DFT results

When LiMgAsO4 (Pnma) (at 300 K) is calculated with r2SCAN, the grain-interior phonon thermal conductivity parallel to a at 100 nm grain size is 2.0 W/m-K, the κL along b in a single 100 nm grain is 3.1 W/m-K and the grain-interior phonon thermal conductivity parallel to c at 100 nm grain size is 2.9 W/m-K.
We ran r2SCAN on K2Zr(BO3)2 (R-3m, rhombohedral) (at 300 K) and found that its grain-interior phonon thermal conductivity parallel to a at 100 nm grain size is 4.1 W/m-K, its κL along b in a single 100 nm grain is 4.1 W/m-K and its grain-interior phonon thermal conductivity parallel to c at 100 nm grain size is 1.9 W/m-K.
When Na4PbO4 (P-1) (at 300 K) is calculated with r2SCAN, the grain-interior phonon thermal conductivity parallel to a at 100 nm grain size is 1.8 W/m-K, the κL along b in a single 100 nm grain is 1.9 W/m-K and the grain-interior phonon thermal conductivity parallel to c at 100 nm grain size is 1.6 W/m-K.
When Sr2SiSe2S2 (P21/m, monoclinic) (at 300 K) is calculated with r2SCAN+rVV10, the grain-interior phonon thermal conductivity parallel to a at 100 nm grain size is 0.65 W/m-K, the κL along b in a single 100 nm grain is 0.89 W/m-K and the grain-interior phonon thermal conductivity parallel to c at 100 nm grain size is 0.71 W/m-K.